Simulation summary

* Ga2Al2BAs5 in R3m, (10-10)-plane biaxial strain: +1.5%: r2SCAN+rVV10 atomic volume 21 Å3/atom
* C15H17BrN2O4 in P21: DFT-HSE06 calculated bandgap 5.6 eV
* GaAlO2 in R-3m: DFT-r2SCAN EFG Vzz (Ga) 2.06 ×10²¹ V/m², (Vxx − Vyy)/Vzz at the Ga site 0.00, magnitude of the Ga quadrupole coupling constant 8.50 MHz, Ga NQR frequency ν_NQR (highest line) 4.25 MHz, (Vxx − Vyy)/Vzz at the Al site 0.00
* Nb3NiMo4 in P4/mmm: HSEsol atomic volume 15 Å3/atom
* dicalcium silicide in Pbcm: DFT-r2SCAN atomic volume 30 Å3/atom
* La6AsTe3S2 in C2/m, (131) face, outermost layer 3 La, subsurface AsTe3S2: r2SCAN+rVV10 surface formation energy 0.7 J/m2
* RhAlSi6 in R-3: DFT-r2SCAN magnetic moment 0.0 μ_B/atom
* Ta5Ge3(101) (I4/mcm)/PtCoO2(0001) (R-3m) stack: r2SCAN+rVV10 ideal work of separation 6.34 J/m2, shortest distance across the interface 2.50 Å, contact potential difference -1.25 eV
* Mg5Ag5Ga2 in C2/m: DFT-r2SCAN C44 39.2 GPa, C55 14.0 GPa, C66 51.9 GPa, C15 4.8 GPa, C25 -4.1 GPa, C35 2.4 GPa
* WPt in Amm2: MACE-MPA-0 (machine-learned potential) min. optical phonon freq. at Γ (imag. as negative) 77.04 cm⁻¹
* wurtsalt ZnZrN2 in P3m1, point defect Va_N, Wyckoff 1c, x = 2/3, y = 1/3, z = 0.19: DFT-HSE06 (remark: further charges may be stable) E(3+/2+) - E_VBM 0.69 eV, E_CBM - E(3+/2+) 2.52 eV, E(2+/1+) - E_VBM 0.83 eV, E_CBM - E(2+/1+) 2.38 eV, E(1+/0) - E_VBM 2.61 eV, E_CBM - E(1+/0) 0.59 eV
* Cu2GaS3 in Imm2: DFT-r2SCAN imaginary dielectric function ε2 (interband only) at 0.5 eV 23, imaginary dielectric function ε2 (interband only) at 0.75 eV 8.8, imaginary dielectric function ε2 (interband only) at 1 eV 2.9, imaginary dielectric function ε2 (interband only) at 1.25 eV 1.0, imaginary dielectric function ε2 (interband only) at 1.5 eV 0.72, imaginary dielectric function ε2 (interband only) at 2 eV 0.46
* Sr3Zn4Si2 in C2/m: SevenNet-0 (machine-learned potential) ΔHf -0.4 eV atom⁻¹
* calcium scandate in Fd-3m, point defect Sc_Ca, under the most favorable growth conditions for the defect: r2SCAN with HSE06 band edges (remark: further charges may be stable) defect formation energy at the valence band maximum (q = +1) -4.62 eV
* chalcopyrite MgSnAs2 in I-42d: DFT-HSE06 atomic volume 28 Å3/atom
* C8H20N22O6 in P-1: r2SCAN+rVV10 ⟨V_Bader⟩(C) 6.3 Å³, ⟨V_Bader⟩(H) 3.4 Å³, ⟨V_Bader⟩(O) 15.4 Å³, ⟨V_Bader⟩(N) 12.5 Å³
* AgSc(SeO4)2 in C2/m: DFT-r2SCAN first-neighbor distance r(Se–O) 1.61 Å, first-neighbor distance r(Sc–O) 2.06 Å, first-neighbor distance r(Ag–O) 2.36 Å
* lanthanum diarsenide in P21/c, point defect C_As, 4e site at (0.28, 0.62, 0.45), most favorable growth conditions for the defect: r2SCAN+rVV10 with HSE06 band edges defect formation energy at the valence band maximum (q = +1) 3.53 eV, defect formation energy at the valence band maximum (q = 0) 3.65 eV, defect formation energy at the valence band maximum (q = -1) 3.87 eV
* plutonium pentafluoride in I4/m: r2SCAN+rVV10 E above hull 2 meV/atom, cohesive energy of the solid 4.73 eV atom⁻¹, crystallographic density Dx 6.39 g/cm³, formation energy per atom including spin-orbit coupling -3.441 eV atom⁻¹
* tetragonal CaTiO3 in I4/mcm: DFT-r2SCAN energy offset between the first and second valence bands 0.00 eV
* Mg4Ag in I4/mmm: DFT-r2SCAN plasma energy 7.12 eV, RMS Fermi velocity 11.4 ×10⁵ m/s, ρλ 11.6 ×10⁻¹⁶ Ω m², smallest principal plasma frequency 7.02 eV, maximum plasma energy ħω_p 7.30 eV, ρλ product along the best axis 11.3 ×10⁻¹⁶ Ω m²
* C14H28Cu2O20 in P-1, (010) face, outermost layer HO (out of H2O), subsurface H (out of H2O) and H, from the bulk band edges: DFT-HSE06 conduction band minimum below the vacuum level 2.9 eV
* YMg2ZrAu4 in P4/mmm: DFT-r2SCAN energy of the highest-frequency phonon mode 31 meV
* Ni2FeSbO6 in R3, at 600 K: r2SCAN+U a-axis lattice thermal conductivity 6.2 W/m·K, κL,b 6.2 W/m·K, lattice thermal conductivity κl in the c direction 6.4 W/m·K
* La2Ni2O5 in P42/m, at 600 K: r2SCAN+U grain-interior phonon thermal conductivity parallel to a at 100 nm grain size 2.9 W/m·K, b-axis lattice thermal conductivity of a single 100 nm grain 2.9 W/m·K, c-axis κph within one 100 nm crystallite 5.0 W/m·K
* CuZn3GaS5 in P1: DFT-r2SCAN atomic volume 19 Å3/atom
* YCu2AgP2 in P-3m1: DFT-r2SCAN EFG Vzz (Y) 1.46 ×10²¹ V/m², (Vxx − Vyy)/Vzz at the Y site 0.00, EFG Vzz (Cu) 5.92 ×10²¹ V/m², (Vxx − Vyy)/Vzz at the Cu site 0.00, magnitude of the Cu quadrupole coupling constant 31.5 MHz, Cu NQR frequency ν_NQR (highest line) 15.7 MHz
* V2MoS2Se4 in P3m1: HSEsol magnetic moment 0.2 μ_B/atom
* V4WRu in P4/mmm: DFT-r2SCAN smallest vanadium–vanadium separation d_min 2.59 Å, first-neighbor distance r(V–Ru) 2.60 Å, first-neighbor distance r(V–W) 2.63 Å
* vanadium monosulfide in P63/mmc, (11-20) face, outermost layer S, subsurface V, from the bulk band edges: DFT-r2SCAN VBM depth below vacuum 4.9 eV
* Zr3Ni4Ge2Si2 in Immm: DFT-r2SCAN B0 173 GPa
* Sc(TeO3)F in Pnna, at a temperature of 600 K: DFT-r2SCAN κL 1.7 W/m·K, lattice thermal conductivity κ_pure of isotopically pure material 1.7 W/m·K, lattice thermal conductivity including grain-boundary scattering (100 nm grains) 1.6 W/m·K, lattice thermal diffusivity 0.64 mm²/s, isochoric heat capacity per unit volume 2.61 MJ/(m³ K), Cv-weighted anharmonic phonon linewidth as % of frequency 6.3